NdPt3B (P4mm)
functional: HSE06
undoped Seebeck coefficient with scattering by density of states (300 K): 3 μV/K
undoped Seebeck coefficient with scattering by density of states (600 K): 4 μV/K
undoped Seebeck coefficient with scattering by density of states (900 K): 7 μV/K

CrB-type TaB
functional: r2SCAN+SOC
remark: The undoped crystal's own electrons and holes change the coefficient by 10 μV/K or more up to 10²¹ per cm³ at 300 K, up to 10²¹ at 600 K and up to 10²¹ at 900 K, and the second set's often at heavier doping and lower temperature too. Those values, of which some even have their sign reversed, hang on the overlap, and on giving electrons and holes the same relaxation time. r2SCAN can close a real gap. HSE06 gives these bands no gap
undoped Seebeck coefficient with scattering by density of states (300 K): -2 μV/K
undoped Seebeck coefficient with scattering by density of states (600 K): -3 μV/K
undoped Seebeck coefficient with scattering by density of states (900 K): -4 μV/K

YB4 (P4/mbm)
functional: r2SCAN+SOC
remark: The undoped crystal's own electrons and holes change the coefficient by 10 μV/K or more up to 10²¹ per cm³ at 300 K, up to 10²¹ at 600 K and up to 10²¹ at 900 K, and the second set's often at heavier doping and lower temperature too. Those values hang on the overlap, and on giving electrons and holes the same relaxation time. r2SCAN can close a real gap. HSE06 gives these bands no gap
undoped Seebeck coefficient with scattering by density of states (300 K): 2 μV/K
undoped Seebeck coefficient with scattering by density of states (600 K): -2 μV/K
undoped Seebeck coefficient with scattering by density of states (900 K): -5 μV/K

herzenbergite (SnS)
functional: r2SCAN+SOC
remark: The undoped crystal's own electrons and holes change the coefficient by 10 μV/K or more up to 10¹⁸ per cm³ at 600 K and up to 10¹⁹ at 900 K, and the second set's often at heavier doping and lower temperature too. Those values hang on the gap, and on giving electrons and holes the same relaxation time. r2SCAN usually makes a gap too narrow. HSE06 gives these bands a gap of 0.66 eV
undoped Seebeck coefficient with scattering by density of states (300 K): -359 μV/K
undoped Seebeck coefficient with scattering by density of states (600 K): -219 μV/K
undoped Seebeck coefficient with scattering by density of states (900 K): -173 μV/K

PtIn6Ga2O8 (Fm-3m)
functional: r2SCAN+SOC
remark: The undoped crystal's own electrons and holes change the coefficient by 10 μV/K or more up to 10¹⁸ per cm³ at 600 K and up to 10¹⁹ at 900 K, and the second set's often at heavier doping and lower temperature too. Those values, of which some even have their sign reversed, hang on the gap, and on giving electrons and holes the same relaxation time. r2SCAN usually makes a gap too narrow. HSE06 gives these bands a gap of 1.47 eV; The holes are so heavy that they may hop rather than move in bands, which the calculation assumes
undoped Seebeck coefficient with scattering by density of states (600 K): -605 μV/K
undoped Seebeck coefficient with scattering by density of states (900 K): -373 μV/K

BaGe7P12 (R-3)
functional: HSE06+SOC
undoped Seebeck coefficient with scattering by density of states (900 K): 522 μV/K

ordered CuIn0.5Ga0.5S2 (I-4)
functional: r2SCAN+SOC
remark: The undoped crystal's own electrons and holes change the coefficient by 10 μV/K or more up to 10¹⁹ per cm³ at 900 K, and the second set's often at heavier doping and lower temperature too. Those values hang on the gap, and on giving electrons and holes the same relaxation time. r2SCAN usually makes a gap too narrow. HSE06 gives these bands a gap of 1.67 eV
undoped Seebeck coefficient with scattering by density of states (600 K): -627 μV/K
undoped Seebeck coefficient with scattering by density of states (900 K): -400 μV/K

B32 LiAl
functional: r2SCAN+SOC
remark: The undoped crystal's own electrons and holes change the coefficient by 10 μV/K or more up to 10²⁰ per cm³ at 300 K, up to 10²¹ at 600 K and up to 10²¹ at 900 K, and the second set's often at heavier doping and lower temperature too. Those values, of which some even have their sign reversed, hang on the overlap, and on giving electrons and holes the same relaxation time. r2SCAN can close a real gap. HSE06 gives these bands no gap
undoped Seebeck coefficient with scattering by density of states (300 K): 27 μV/K
undoped Seebeck coefficient with scattering by density of states (600 K): 60 μV/K
undoped Seebeck coefficient with scattering by density of states (900 K): 65 μV/K

BeGeSb2 (I-42d)
functional: r2SCAN+SOC
remark: The undoped crystal's own electrons and holes change the coefficient by 10 μV/K or more up to 10¹⁹ per cm³ at 300 K, up to 10¹⁹ at 600 K and up to 10²⁰ at 900 K, and the second set's often at heavier doping and lower temperature too. Those values hang on the gap, and on giving electrons and holes the same relaxation time. r2SCAN usually makes a gap too narrow. HSE06 gives these bands a gap of 0.36 eV
undoped Seebeck coefficient with scattering by density of states (300 K): 42 μV/K
undoped Seebeck coefficient with scattering by density of states (600 K): 35 μV/K
undoped Seebeck coefficient with scattering by density of states (900 K): 34 μV/K

TmH3 (P-3c1)
functional: r2SCAN+SOC
remark: The undoped crystal's own electrons and holes change the coefficient by 10 μV/K or more up to 10¹⁹ per cm³ at 300 K, up to 10²⁰ at 600 K and up to 10²⁰ at 900 K, and the second set's often at heavier doping and lower temperature too. Those values hang on the gap, and on giving electrons and holes the same relaxation time. r2SCAN can close a real gap. In the DFT code and without spin-orbit coupling, HSE06 gives these bands a gap of 0.12 eV
undoped Seebeck coefficient with scattering by density of states (300 K): 23 μV/K
undoped Seebeck coefficient with scattering by density of states (600 K): 29 μV/K
undoped Seebeck coefficient with scattering by density of states (900 K): 29 μV/K

PrCuSn (P6_3/mmc)
functional: HSE06
undoped Seebeck coefficient with scattering by density of states (300 K): 11 μV/K
undoped Seebeck coefficient with scattering by density of states (600 K): 19 μV/K
undoped Seebeck coefficient with scattering by density of states (900 K): 23 μV/K

Tl2HgSnSe4 (I-42m)
functional: HSE06+SOC
undoped Seebeck coefficient with scattering by density of states (600 K): 142 μV/K
undoped Seebeck coefficient with scattering by density of states (900 K): 106 μV/K

Na2HgPb (F-43m)
functional: HSE06+SOC
undoped Seebeck coefficient with scattering by density of states (300 K): 10 μV/K
undoped Seebeck coefficient with scattering by density of states (600 K): 11 μV/K
undoped Seebeck coefficient with scattering by density of states (900 K): 14 μV/K

IrAsS (Pca2_1)
functional: r2SCAN+SOC
undoped Seebeck coefficient with scattering by density of states (900 K): -857 μV/K

PbS (Pnma)
functional: HSE06+SOC
undoped Seebeck coefficient with scattering by density of states (900 K): -202 μV/K

ordered Hg0.5Cd0.5Se0.5S0.5 (R3m)
functional: HSE06+SOC
undoped Seebeck coefficient with scattering by density of states (300 K): -972 μV/K
undoped Seebeck coefficient with scattering by density of states (600 K): -489 μV/K
undoped Seebeck coefficient with scattering by density of states (900 K): -319 μV/K

Ag2ZnSiSe4 (I-4)
functional: r2SCAN+SOC
undoped Seebeck coefficient with scattering by density of states (900 K): -698 μV/K

Sc3AsTe3 (P21/m)
functional: r2SCAN+SOC
remark: The undoped crystal's own electrons and holes change the coefficient by 10 μV/K or more up to 10²⁰ per cm³ at 300 K, up to 10²¹ at 600 K and up to 10²¹ at 900 K, and the second set's often at heavier doping and lower temperature too. Those values, of which some even have their sign reversed, hang on the overlap, and on giving electrons and holes the same relaxation time. r2SCAN can close a real gap
undoped Seebeck coefficient with scattering by density of states (300 K): -12 μV/K
undoped Seebeck coefficient with scattering by density of states (600 K): -20 μV/K
undoped Seebeck coefficient with scattering by density of states (900 K): -20 μV/K

BaAs2P (C2/m)
functional: HSE06+SOC
undoped Seebeck coefficient with scattering by density of states (600 K): -386 μV/K
undoped Seebeck coefficient with scattering by density of states (900 K): -341 μV/K

PrSF (P4/nmm)
functional: r2SCAN+SOC
undoped Seebeck coefficient with scattering by density of states (900 K): -898 μV/K

SrIn2N2 (P6_3/mmc)
functional: HSE06+SOC
undoped Seebeck coefficient with scattering by density of states (600 K): -920 μV/K
undoped Seebeck coefficient with scattering by density of states (900 K): -616 μV/K

ordered Cd0.5Zn0.5Se (Pmn2_1)
functional: r2SCAN+SOC
undoped Seebeck coefficient with scattering by density of states (900 K): -727 μV/K

BaSr3Ge2 (Pmc21)
functional: r2SCAN+SOC
remark: The undoped crystal's own electrons and holes change the coefficient by 10 μV/K or more up to 10¹⁸ per cm³ at 600 K and up to 10¹⁹ at 900 K, and the second set's often at heavier doping and lower temperature too. Those values, of which some even have their sign reversed, hang on the gap, and on giving electrons and holes the same relaxation time. r2SCAN usually makes a gap too narrow. HSE06 gives these bands a gap of 0.54 eV
undoped Seebeck coefficient with scattering by density of states (300 K): -458 μV/K
undoped Seebeck coefficient with scattering by density of states (600 K): -271 μV/K
undoped Seebeck coefficient with scattering by density of states (900 K): -205 μV/K

Sc2GeSe4 (Fd-3m)
functional: HSE06+SOC
undoped Seebeck coefficient with scattering by density of states (600 K): 476 μV/K
undoped Seebeck coefficient with scattering by density of states (900 K): 370 μV/K